Calculated properties

Compound & Space group & System & Functional & Remark & Result \\
\hline
Sc3CSb & Cmcm, #63 & - & r²SCAN & - & N(EF) with SOC 0.67 per eV per atom \\
AuCo2MnN & P4/mmm, #123 & in the unit cell of MnCo2CuN & PBEsol & - & total magnetic moment per atom 1.0 μB per atom \\
MnBa2Te3 & Pnma, #62 & - & r2SCAN+rVV10 & - & phonon free energy at 50 K 16 meV/atom; phonon free energy at 100 K 8 meV/atom; phonon free energy at 200 K -23 meV/atom; phonon free energy at 298 K -66 meV/atom; phonon free energy at 600 K -242 meV/atom; phonon free energy at 1000 K -537 meV/atom \\
glassy silicon aluminum oxynitride (Al/(Si+Al) = 0.2, N/(N+O) = 0.48) & - & - & r2SCAN+rVV10 & a learned potential made the glass & volumetric mass density 2.85 g cm⁻³ \\
AlZn2CuTe4 & I-42m, #121 & - & HSE06+D3 & - & calculated smallest direct band-gap energy Eg,dir 2.41 eV; calculated E_gap with SO coupling 2.16 eV; crystal density 5.64 g cm⁻³; formation energy with respect to competing phases 1 meV/atom \\
L21 SnCo2Sc & - & - & r²SCAN & - & bulk elastic modulus 127 GPa \\
Pt8Ba8Te8SO47 (001) surface & P1, #1 & - & r²SCAN & - & E_surf 0.8 J/m^2 \\
ScHgTlF6 & P312, #149 & - & r²SCAN & - & cell volume per atom 19 A^3/atom \\
Zn2SrF6 & C2/m, #12 & +2.4% biaxial strain in (001), no Poisson relaxation & r²SCAN & - & static dielectric constant κ 8 \\
GaSrAsO & P63mc, #186 & - & r²SCAN & - & mean energy of the longitudinal polar phonons 38 meV \\
AcOCl & P4/nmm, #129 & - & HSE06 & - & calculated smallest direct band-gap energy Eg,dir 5.82 eV; calculated E_gap with SO coupling 5.71 eV; calculated lowest direct energy gap with spin–orbit effects 5.71 eV \\
Ti2CrPt & P4/mmm & - & r²SCAN & - & volume-specific absorption cross-section σ_abs/V of a small sphere in H₂O (400–700 nm) 11 μm²/μm³; volume-specific absorption cross-section σ_abs/V of a small sphere in H₂O (700–1350 nm) 4.4 μm²/μm³ \\